Compound  Space group  System  Method  Remark  Result
MoTe₂  R3m, No. 160  gap: HSE06, wavelength: 2000, thickness: 500  r²SCAN with independent particles and HSE06's gap, where absorption reaches 1 per μm  by direct transitions alone, 0.74 eV above the indirect gap  photon energy at which the absorption coefficient reaches 1 μm⁻¹ 1.66 eV
HgMnSe₂  R3̄m, No. 166  -  r²SCAN+rVV10  -  DOS at EF with SOC 0.17 per eV per atom
Pm-3m LaPd3(111) on P63/mmc BN(0001)  -  -  r²SCAN+rVV10  -  d_min (film–substrate) 3.10 Å; interfacial dipole energy 0.822 eV
ζ′-Au₅Sn (112̄0)  -  terminated by 3 Au over Au₂Sn and, on the other side, terminated by Au₂Sn over 3 Au  r²SCAN  -  mean surface energy γ 0.63 J/m²; mean surface stress (fxx + fyy)/2 (tension positive) 2.3 N/m
La₂NiAuC  P4/mmm, No. 123  -  r²SCAN  -  unscreened Drude plasma frequency ħω_p 4.39 eV; minimum Drude plasma frequency over polarization directions 3.94 eV; lowest plasmon energy ħω_pl 10.35 eV; quasi-static Q_LSPR (−ε1/ε2) at 633 nm 0.14; solar absorptance αs (opaque) 44 %; light transmittance τv of a 10 nm layer 34 %
Y₃ZrS₆  R3̄, No. 148  -  r²SCAN  -  formation enthalpy -2.2 eV atom⁻¹
TiV2Pt  P42/mmc  -  r²SCAN  -  D(EF) 0.73 per eV per atom
Ti₁₁Co₄Ga₉  Cmmm, No. 65  -  r²SCAN  -  net magnetic moment μ 0.1 μB/atom
IrAg₂Zn₃  Cmmm, No. 65  V_Ag[0] defect, 2a site (0, 0, 0), Ag-rich conditions  r²SCAN  -  formation energy without structural relaxation 1.12 eV; net moment change 0.0 Bohr magnetons
PbCd₄S₃Se₂  Imm2, No. 44  -  HSE  -  computed direct band gap 1.829 eV; direction-averaged hole mass mh (harmonic mean) 1.582 mₑ
Ca2OsO6  P42/mnm  -  r²SCAN  -  electron effective mass in the ab plane 1.6 mₑ; electron effective mass along [001] 2.4 mₑ
Mg₂Hg₂Zn₃S₇  Cm, No. 8  -  MACE-MPA-0 (machine-learned potential)  -  volume 23 Å3/atom
alpha-ZrNI  Pmmn, No. 59  carriers: electrons  PBEsol, with HSE06's band energies  -  mobility of electrons along the most favourable axis, calculated with full matrix elements 130 cm²/(V s); n-type weighted mobility μn(md*/m0)^(3/2) 100 cm²/(V s); momentum relaxation time τm of electrons 20 fs; absolute value of the Seebeck coefficient S at n = 10¹⁸ cm⁻³ (n-type, same model) 430 μV K⁻¹; acoustic-phonon resistivity share ρac/ρ for electrons (nearest 5%) 0.00 %; n-type density-of-states effective mass from HSE06 bands 1.20 mₑ
CrPSe₄  P1̄, No. 2  -  r²SCAN+rVV10  -  shear modulus of elasticity 11.6 GPa; tensile modulus 29.0 GPa; ν 0.25; crystal density 4.40 g/cc; inverse volume compressibility 14.8 GPa; elastic anisotropy (universal index) 4.2
BiMg₂O₄  Pmna, No. 53  -  DD-RSH-CAM with spin-orbit coupling  -  computed E_gap 2.9 eV
Ba₃InGa₂O₈  C2/m, No. 12  -  r²SCAN  -  density-of-states mass of conduction electrons 4.2 mₑ; 300 K effective density of conduction-band states NC 2.2e+20 per cm³; spacing of the two lowest conduction bands in the spin channel of the CBM 3.20 eV; separation between the spin-up and spin-down conduction band minima 2.37 eV; valence-band hole effective mass 2.3 mₑ; hole DOS effective mass 5.8 mₑ
MoMnGaC  P6₃mc, No. 186  -  r²SCAN  -  electric field gradient Vzz at Mo 0.72 ×10²¹ V/m²; electric field gradient asymmetry η at the molybdenum nucleus 0.00; absolute value of eQV_zz/h at the molybdenum nucleus 0.382 MHz; highest Mo NQR frequency 0.114 MHz; electric field gradient Vzz at Mn -0.48 ×10²¹ V/m²; electric field gradient asymmetry η at the manganese nucleus 0.00
Li₄Y₃PuSe₈  R3̄m, No. 166  -  r²SCAN  -  electric field gradient Vzz at Y 0.73 ×10²¹ V/m²; electric field gradient asymmetry η at the yttrium nucleus 0.19
MgHgS₂  Pmc2₁, No. 26  -  r²SCAN  -  maximum longitudinal piezoelectric stress coefficient 0.50 C/m2; highest longitudinal piezoelectric charge constant d 10.7 pC/N; maximum shear piezoelectric coefficient d 22.1 pC/N; magnitude of dh 1.6 pC/N; maximum longitudinal g coefficient 91.9 mV m/N; maximum piezoelectric coupling k² for the thickness mode 2.4 %
Li₂CoCrO₄  C2/m, No. 12  +0.5% axial strain in the [001] direction  GGA-PBEsol  -  maximum spin magnetic moment on a single atom 2.588 Bohr magnetons; strain energy 0.136 meV/atom; uniaxial normal stress (compression negative) 1.351 GPa
K3Pr(PO4)2  P21/m  -  r²SCAN  -  stiffness coefficient c46 -2.0 GPa
Cu2HgSiSe4  I-42m  -4.5% biaxial strain in the (001) plane, other dimensions held  PET-OMAD-S (machine-learned potential)  -  lowest zone-center optical phonon frequency (negative if imaginary) 11.79 cm-1
AgBiF₅  C2/c, No. 15  -  r²SCAN  -  average net Bader charge per Ag atom 1.25 e; average net Bader charge per Bi atom 2.33 e; average net Bader charge per F atom -0.72 e
La2CoAlO6  R-3  at 600 K  r²SCAN+U  -  lattice thermal conductivity κL of an individual 100 nm crystallite along the a axis 2.5 W/mK; lattice thermal conductivity κL of an individual 100 nm crystallite along the b axis 2.5 W/mK; c-axis κph within one 100 nm crystallite 3.1 W/mK